Compound; Symmetry; Method; Result; experiment
tetragonal Ca2Sb; I4/mmm, tetragonal; r²SCAN+rVV10; "shear modulus μ 30.3 GPa; E 72.2 GPa; Poisson coefficient 0.19; mass density 3.58 g cm⁻³; modulus of hydrostatic compression 38.5 GPa; elastic anisotropy index Aᵁ 0.12"; Ca2Sb (I4mm): density = 3.65 g/cm³ (single crystal)
rhombohedral VMoO3; R3c, rhombohedral; r²SCAN+U; "shear modulus μ 83 GPa; E 219 GPa"; -
rhombohedral Nb4CrMn2Be6; R-3m, rhombohedral; r²SCAN; "shear modulus μ 95 GPa; E 232 GPa"; -
orthorhombic Cu2InS3; Fdd2, orthorhombic; r²SCAN; "shear modulus μ 25.8 GPa; E 69.8 GPa; Poisson coefficient 0.35; mass density 4.73 g cm⁻³; modulus of hydrostatic compression 78.1 GPa; elastic anisotropy index Aᵁ 1.2"; -
monoclinic Sc2Mo; C2/m, monoclinic; r²SCAN; "shear modulus μ 43.0 GPa; E 110 GPa; Poisson coefficient 0.27; mass density 4.87 g cm⁻³; modulus of hydrostatic compression 80.3 GPa; elastic anisotropy index Aᵁ 0.54"; -
triclinic Tl2ReTcS4; P1, triclinic; r²SCAN+rVV10; "shear modulus μ 11 GPa; E 29 GPa"; -
orthorhombic Mn4FeGa; Amm2, orthorhombic; r²SCAN; "shear modulus μ 55 GPa; E 139 GPa"; -
tetragonal Sc4Pt3Al16; P4/mmm, tetragonal; r²SCAN; "shear modulus μ 58.4 GPa; E 149 GPa; Poisson coefficient 0.27; mass density 4.99 g cm⁻³; modulus of hydrostatic compression 109 GPa; elastic anisotropy index Aᵁ 0.47"; -
triclinic Sc2Si3O9; P-1, triclinic; r²SCAN; "shear modulus μ 71 GPa; E 184 GPa"; -
triclinic K4ZnO3; P-1, triclinic; r²SCAN; "shear modulus μ 11.3 GPa; E 30.0 GPa; Poisson coefficient 0.34; mass density 2.93 g cm⁻³; modulus of hydrostatic compression 29.1 GPa; elastic anisotropy index Aᵁ 1.3"; -
tetragonal BaIn6Sn; P4/mmm, tetragonal; r²SCAN; "shear modulus μ 13 GPa; E 34 GPa"; -
trigonal ScZr3C2Te2; P3m1, trigonal; r²SCAN; "shear modulus μ 91.4 GPa; E 223 GPa; Poisson coefficient 0.22; mass density 6.82 g cm⁻³; modulus of hydrostatic compression 132 GPa; elastic anisotropy index Aᵁ 0.05"; -
rhombohedral Ta3Nb2Mo2; R-3m, rhombohedral; r²SCAN; "shear modulus μ 55.6 GPa; E 153 GPa; Poisson coefficient 0.38; mass density 12.7 g cm⁻³; modulus of hydrostatic compression 210 GPa; elastic anisotropy index Aᵁ 1.0"; -
AuSb2; P-3m1; r²SCAN+rVV10; "shear modulus μ 24.6 GPa; E 66.5 GPa; Poisson coefficient 0.35; mass density 9.96 g cm⁻³; modulus of hydrostatic compression 74.8 GPa; elastic anisotropy index Aᵁ 3.8"; AuSb2 (aurostibite, Pa-3): density = 9.91 g/cm³ (calculated from X-ray cell)
La2YMgC; P4/mmm; r²SCAN; "shear modulus μ 34.6 GPa; E 85.7 GPa; Poisson coefficient 0.24; mass density 4.73 g cm⁻³; modulus of hydrostatic compression 53.8 GPa; elastic anisotropy index Aᵁ 0.08"; -
orthorhombic Y2Ge5; Pmmn, orthorhombic; GGA-PBEsol; "shear modulus μ 53 GPa; E 130 GPa"; -
RbSnSe2S; P-1; r²SCAN+rVV10; "shear modulus μ 10.2 GPa; E 26.3 GPa; Poisson coefficient 0.29; mass density 4.35 g cm⁻³; modulus of hydrostatic compression 14.5 GPa; elastic anisotropy index Aᵁ 5.5"; -
CaS2O3·6H2O; P-1; r²SCAN+rVV10; "shear modulus μ 15.7 GPa; E 40.9 GPa; Poisson coefficient 0.30; mass density 1.98 g cm⁻³; modulus of hydrostatic compression 33.7 GPa; elastic anisotropy index Aᵁ 0.49"; density = 1.87 g/cm³ (298 K)
rhombohedral CaCoAl4As2; R-3m, rhombohedral; r²SCAN; "shear modulus μ 61 GPa; E 146 GPa"; -
orthorhombic Hf3CSb; Cmcm, orthorhombic; r²SCAN; "shear modulus μ 84.6 GPa; E 214 GPa; Poisson coefficient 0.27; mass density 12.4 g cm⁻³; modulus of hydrostatic compression 150 GPa; elastic anisotropy index Aᵁ 0.61"; -
CuAgAu2; P4/mmm; r²SCAN; "shear modulus μ 28 GPa; E 80 GPa"; -
hexagonal Ni7B3; P6_3mc, hexagonal; r²SCAN; "shear modulus μ 74 GPa; E 202 GPa"; -
NbGa2Al; I4/mmm; r²SCAN; "shear modulus μ 105 GPa; E 250 GPa"; -
orthorhombic Zr4BN2; Cmcm, orthorhombic; r²SCAN; "shear modulus μ 118 GPa; E 296 GPa; Poisson coefficient 0.25; mass density 6.72 g cm⁻³; modulus of hydrostatic compression 199 GPa; elastic anisotropy index Aᵁ 0.07"; -